First-principles data

Formula  Symmetry  Theory  Result
Sr3LaTi4O12  Amm2  r2SCAN+U  site moments (Ti) 0.19 μB
TlCuNpBr<sub>6</sub>  P-31c, trigonal  r2SCAN+U+rVV10  site moments (Np) 3.00 μB
Nb<sub>4</sub>VB<sub>6</sub>  Cmmm, orthorhombic  DFT (r2SCAN)  site moments (V) 0.08 μB
Rb<sub>2</sub>U<sub>2</sub>TiS<sub>6</sub>  C2/m, monoclinic  r2SCAN+rVV10  site moments (U) 2.16 μB; site moments (Ti) 0.94 μB
Rb3Np2PuS6  C2/m  r2SCAN+rVV10  site moments (Np) 3.63 μB; site moments (Pu) 4.81 μB
Cs<sub>2</sub>NpO<sub>2</sub>(SO<sub>4</sub>)<sub>2</sub>  P2<sub>1</sub>/c, monoclinic  r2SCAN+U  site moments (Np) 0.80 μB
CUBICON-type Na<sub>3</sub>VP<sub>3</sub>O<sub>9</sub>N  -  r2SCAN+U  site moments (V) 1.56 μB
Ac<sub>6</sub>OsO<sub>12</sub>  R-3, rhombohedral  DFT (r2SCAN)  site moments (Os) 0.91 μB